Calculated properties

O22Sn5W8 in P6_3/m by r2SCAN => electron polaron level below the CBM 0.55 eV, self-trapping energy E_ST for electrons 0.21 eV